Computed values

Within r²SCAN with spin–orbit coupling, MgSnAsP (Cc, no. 9) is found to have a S (undoped, 900 K) of -426 μV/K.
Within r²SCAN+rVV10, PtTe2 (platinum ditelluride) (P-3m1, no. 164) is found to have a phonon free energy Fph(50 K) of 22 meV per atom, a phonon free energy Fph(100 K) of 16 meV per atom, a phonon free energy Fph(200 K) of -9 meV per atom, a phonon free energy Fph(298 K) of -46 meV per atom, a phonon free energy Fph(600 K) of -202 meV per atom and a phonon free energy Fph(1000 K) of -469 meV per atom.